Q: What does r2SCAN meta-GGA give for Rb3Na2PuF9 (No. 164)?
A: The ΔE_hull is 51 meV/atom, the cohesive energy (E_coh) is 4.30 eV per atom, the crystal density is 4.44 g/cm3 and the formation energy per atom including spin-orbit coupling is -3.276 eV per atom.

Q: What does DFT (PBEsol) give for SnBi3AsS7 (No. 8)?
A: The crystal density is 6.064 g/cm3, the average nearest-neighbor distance is 2.683 Å, the lattice parameter a is 13.06 Å, the unit-cell edge length b is 3.883 Å, the unit cell dimension c is 11.57 Å and the ∠(a, c) of the conventional cell is 102.8 degrees.

Task: estimate the r²SCAN+rVV10 result for LaSBr (P21/c).
Answer: Br 4p-band center vs. VBM (occupied states) -2.26 eV

Q: What does r2SCAN meta-GGA give for Ca3Pd8Pt (No. 166)?
A: The absorption cross section per unit volume of a small sphere in water from 400 to 700 nm is 21 μm²/μm³ and the absorption cross section per unit volume of a small sphere in water from 700 to 1350 nm is 4.7 μm²/μm³.

Task: estimate the r²SCAN+rVV10 with HSE06 band edges result for tetragonal Zr3Te(110) on a trigonal MgO2H2(0001) substrate (remark: this method failed a lab check: a barrier's change between two metals on one substrate).
Answer: n-type barrier height 1.97 eV and p-type barrier height 4.57 eV

Q: What does r2SCAN meta-GGA give for CaGeSi (No. 10)?
A: The reflectance at 450 nm is 51 %, the reflectance at 550 nm is 45 %, the reflectance at 633 nm is 42 % and the reflectance at 650 nm is 42 %.

Q: What does r²SCAN+rVV10 give for C12H24Cl2CuN4O18Sr2 (No. 2)?
A: The E_f is -0.96 eV per atom.

Q: What does r2SCAN meta-GGA give for Lu3Cu3Ga8 (No. 71)?
A: The interband contribution to ε2 at 0.5 eV is 65, the interband contribution to ε2 at 0.75 eV is 40, the interband contribution to ε2 at 1 eV is 36, the interband contribution to ε2 at 1.25 eV is 42, the interband contribution to ε2 at 1.5 eV is 35 and the interband contribution to ε2 at 2 eV is 33.

Task: estimate the r2SCAN meta-GGA result for Ca2CuAuN (No. 11).
Answer: plasma energy 3.20 eV, root-mean-square Fermi velocity 4.01 ×10⁵ m/s, product of electrical resistivity ρ and carrier mean free path λ 25.6 ×10⁻¹⁶ Ω m², ωp,min 1.17 eV, max. plasma freq. 5.11 eV and product of bulk resistivity and mean free path (ρ0λ) along the optimal axis 12.2 ×10⁻¹⁶ Ω m²

Q: What does DFT (PBEsol) give for CsCl-type RhIn (-2% (001) biaxial strain)?
A: The lowest zone-center optical phonon frequency (negative if imaginary) is 173.1 1/cm.

Q: What does r²SCAN+U give for Sr7Mn7O20 (P2/m)?
A: The energy separation to the next valence band of the same spin is 0.03 eV.

Task: estimate the r²SCAN+rVV10 result for a random alloy of GaSe0.5S0.5 (P63/mmc).
Answer: mixing energy per atom (ΔE_mix) 4.6 meV/atom, symmetric Margules parameter W 0.037 eV per shared site, crystal density 4.49 g/cm3 and volume in excess of the Vegard's law prediction 0.4 %